First-principles data

* cubic GaMn$_{2}$Ti [No. 225]: r2SCAN+rVV10 (remark: doubtful) volume of the unit cell 224.1 Å³, number of formula units Z 4
* monoclinic TiTe$_{3}$ [No. 11]: r2SCAN+rVV10 volume of the unit cell (8 atoms) 218.9 Å³, volume per atom 27.36 Å³
* hexagonal Ga$_{2}$Co$_{3}$Y [No. 191]: r2SCAN meta-GGA conventional cell volume (18 atoms) 266.6 Å³, volume per atom 14.81 Å³
* orthorhombic CuTi$_{5}$ [No. 65]: SevenNet-0 (machine-learned potential) cell volume V (Z = 2) 195.5 Å³, volume per atom 16.29 Å³
* ScInAl2N4 [C2/m]: HISS volume of the unit cell 158.3 Å³, number of atoms in the cell 16, volume per atom 9.896 Å³
* tetragonal CsHS [No. 107]: PBE0 cell volume V 205.4 Å³, number of formula units Z 2
* B1 PbS: r2SCAN meta-GGA cell volume V 213.3 Å³, number of formula units Z 4
* tetragonal Nb$_{4}$SiBi$_{2}$ [No. 140]: r2SCAN meta-GGA volume of the conventional unit cell (28 atoms) 559.7 Å³, volume per atom 19.99 Å³